r2SCAN+U run on BaSrMn2O6 in P63/mmc, at 300 K finished: median free path of the heat carriers = 9.7 nm, median vg (heat carriers) = 3.0 km s⁻¹, median τ of heat-carrying phonons = 4.5 ps
r2SCAN+U shifted to the HSE06 gap run on monoclinic BaFeP2O7 in No. 14 finished: static index of refraction (electronic only) = 1.67, ion-clamped dielectric constant = 2.80, refractive index at 589 nm = 1.69, birefringence in the long-wavelength limit = 0.010, optical birefringence at 589 nm = 0.011, Abbe's number = 62
r2SCAN+U run on rhombohedral Mn2InTaO6 in No. 146 (remark: without LO-TO splitting) finished: highest optical phonon frequency at Γ = 765 cm-1
r²SCAN run on triclinic Ba2Ru7O18 in No. 2 finished: convex hull distance ΔE_hull = 0.0 meV per atom, cohesion energy = 5.19 eV/atom, mass density = 6.46 g/cm3
r²SCAN run on rhombohedral Li2CdGeCl6 in No. 146 finished: convex hull distance ΔE_hull = 46 meV per atom, cohesion energy = 3.06 eV/atom, mass density = 3.10 g/cm3
GGA-PBEsol run on L12 PtNi3 finished: wavenumber of the lowest-lying optical phonon at the Brillouin zone centre (negative if imaginary) = 159.7 cm-1
r²SCAN run on ZrHfYAlON glass (16.1 at.% Zr, 9 at.% Hf, 7.8 at.% Y, 6.3 at.% Al, 39.5 at.% O and 21.3 at.% N) (remark: a learned potential made the glass) finished: static dielectric constant = 25.5
r2SCAN-L run on cubic antiperovskite Ca3GeO finished: median photon energy hν for optical transitions = 2.195 eV
r2SCAN+rVV10 with HSE06 band edges run on tetragonal Ba3TiS5 in No. 140, titanium self-interstitial, optimal growth conditions for forming the defect (remark: further charges may be stable) finished: defect formation energy with EF halfway between the VBM and CBM = 2.29 eV
r2SCAN+rVV10 run on triclinic C18H24CdN10O6 in No. 2 finished: elastic constant C45 = 0.2 GPa, elastic constant C46 = -1.4 GPa, elastic constant C56 = 1.6 GPa
r²SCAN run on BaAsO3 in P1 finished: oxygen 2p occupation number per atom = 5.1, barycentre of the filled part of the O 2p band referenced to the valence band edge Ev = -2.41 eV
r2SCAN+U run on rhombohedral NiIrF6 in No. 148, temperature: 300 K finished: κL ∥ a (within one 100 nm grain) = 6.6 W/mK, b-axis κph within one 100 nm crystallite = 6.6 W/mK, lattice thermal conductivity along the c axis within a single 100 nm grain = 8.9 W/mK
r2SCAN with spin–orbit coupling run on monoclinic Ag2ZrTe3 in No. 12, negative charge carriers (e⁻) (remark: The undoped crystal's own electrons and holes change the coefficient by 10 μV/K or more up to 10¹⁹ per cm³ at 600 K and up to 10²⁰ at 900 K, and the second set's often at heavier doping and lower temperature too. Those values, of which some even have their sign reversed, hang on the gap, and on giving electrons and holes the same relaxation time. r2SCAN usually makes a gap too narrow) finished: thermoelectric power at 900 K and a carrier density of 1e+18 cm⁻³ = 31 uV/K, thermoelectric power at 900 K and a carrier density of 1e+19 cm⁻³ = -105 uV/K, thermoelectric power at 900 K and a carrier density of 1e+20 cm⁻³ = -260 uV/K, thermoelectric power at 900 K and a carrier density of 1e+21 cm⁻³ = -84 uV/K
r²SCAN run on Ag2PSe4 in Cmcm finished: bare plasma frequency ωpl = 2.57 eV, √⟨v_F²⟩ = 3.22 ×10⁵ m/s, ρ0 × λ = 27.3 ×10⁻¹⁶ Ω m², ωp,min = 1.17 eV, maximum plasma frequency = 3.39 eV, product of bulk resistivity and mean free path (ρ0λ) along the optimal axis = 17.1 ×10⁻¹⁶ Ω m²
r²SCAN run on orthorhombic gadolinium molybdate (remark: the magnetic order is undecided) finished: maximum on-site magnetic moment = 6.86 μB, net magnetization = 0.00 T, energy advantage of parallel spin alignment over the best alternative arrangement = 0.0 meV per magnetic atom
r2SCAN+rVV10 run on monoclinic C16H12N4O4Zn in No. 15 finished: ΔE(VB1–VB2) = 0.00 eV
r²SCAN run on trigonal SrRhRuO6 in No. 149 finished: convex hull distance ΔE_hull = 28 meV per atom, cohesion energy = 4.89 eV/atom, mass density = 5.22 g/cm3
r2SCAN+U shifted to the HSE06 gap run on orthorhombic Mn2O3(OH) in No. 26 finished: direct optical absorption onset E_onset at 1 μm⁻¹ = 3.23 eV, computed absorption onset relative to the band gap = 0.24 eV, direct optical absorption onset E_onset at 10 μm⁻¹ = 3.75 eV, direct optical absorption coefficient α at λ = 589 nm = 0.00 per μm, photovoltaic efficiency limit of a 0.5 μm film from direct optical transitions = 2.4 %
r2SCAN+rVV10 run on orthorhombic RbHgSe in No. 25 finished: convex hull distance ΔE_hull = 126 meV per atom, cohesion energy = 2.13 eV/atom, mass density = 4.79 g/cm3, energy of formation including the spin-orbit interaction = -0.704 eV/atom
r2SCAN+rVV10 run on HfZrAlBaON glass (20.2 at.% Hf, 9.9 at.% Zr, 4.9 at.% Al, 3 at.% Ba, 44.6 at.% O and 17.3 at.% N) (remark: a learned potential made the glass) finished: glass-limit thermal conductivity at 300 K from Cahill's formula = 0.93 W/mK, high-temperature k_min from the Cahill model = 1.0 W/mK, longitudinal speed of sound = 5.13 km s⁻¹, transverse speed of sound = 2.69 km s⁻¹
HSE run on Mn2Cr(PO4)3 in C2/c finished: computed energy gap = 2.55 eV
r²SCAN run on hexagonal SrLaSi4N7 in No. 186 finished: lanthanum 5d occupation number per atom = 1.4, barycentre of the filled part of the La 5d band referenced to the valence band edge Ev = -3.01 eV, lanthanum 4f occupation number per atom = 0.3, barycentre of the filled part of the La 4f band referenced to the valence band edge Ev = -1.62 eV, silicon 3p occupation number per atom = 1.2, barycentre of the filled part of the Si 3p band referenced to the valence band edge Ev = -4.80 eV
r²SCAN run on tetragonal YCoIrSi2 in No. 119 finished: yttrium 4d occupation number per atom = 2.2, mean energy of the filled yttrium 4d states measured from the Fermi level = -3.11 eV, cobalt 3d occupation number per atom = 8.0, mean energy of the filled cobalt 3d states measured from the Fermi level = -1.98 eV, iridium 5d occupation number per atom = 8.1, mean energy of the filled iridium 5d states measured from the Fermi level = -3.97 eV
r2SCAN+U run on orthorhombic chromium dichloride (CrCl2) in No. 58, temperature: 300 K finished: frequency below which phonons contribute 50% of κL in 100 nm grains = 82 cm-1, frequency below which phonons contribute 90% of κL in 100 nm grains = 163 cm-1
r2SCAN+rVV10 run on film of MgBr2(0001) (P-3m1) on Sr2PdO3(101) (Immm) finished: work of separation = 0.284 J/m^2, shortest nearest-neighbor distance across the interface = 3.29 Å, interface dipole barrier = 0.0653 eV
TASK run on YAlTeO6 in P-31c finished: computed Eg^dir − Eg (TASK) = 0.10 eV
HSE run on trigonal HgIn2S2 in No. 164 finished: magnetic moment = 0.00 μB/atom
N12 run on monoclinic Ca3Ni7B2 in No. 12, iron dopant on a nickel site (12-fold site), substituted fraction x = 1/21 (remark: doubtful: it includes the strain energy of another functional's geometry) finished: substitutional energy = 0.93 eV
r2SCAN shifted to the HSE06 gap run on monoclinic NaPu(PO4)2 in No. 12 finished: computed absorption onset relative to the band gap = 0.14 eV, direct optical absorption onset E_onset at 10 μm⁻¹ = 2.73 eV, direct optical absorption coefficient α at λ = 589 nm = 4.7 per μm, photovoltaic efficiency limit of a 0.5 μm film from direct optical transitions = 19.6 %
GGA-PBEsol run on tetragonal Co2ZrSi2 in No. 139, arsenic dopant on a silicon site, substituted fraction x = 1/10 finished: DOS within ~0.4 eV of EF = 0.588 states/eV per atom
r2SCAN+SOC run on monoclinic La3Tl3S3TeSe2 in No. 8 finished: heat of formation = -1.62 eV/atom
r2SCAN+rVV10 run on CsTlSc2Br8 in R-3 finished: atomic volume = 37.2 Å^3/atom